First-principles data

rhombohedral Y$_{6}$Se$_{3}$S$_{2}$ (No. 166)
functional: r2SCAN+rVV10
absorption of a small sphere in water (400 to 700 nm): 44 μm²/μm³
absorption of a small sphere in water (700 to 1350 nm): 6.7 μm²/μm³

orthorhombic TaMnCoIr (No. 47)
functional: DFT (r2SCAN)
plasma frequency: 4.37 eV
rms Fermi velocity: 4.94 ×10⁵ m/s
resistivity times mean free path: 13.6 ×10⁻¹⁶ Ω m²
lowest plasma frequency: 3.66 eV
highest plasma frequency: 5.03 eV
resistivity times mean free path along best axis: 10.5 ×10⁻¹⁶ Ω m²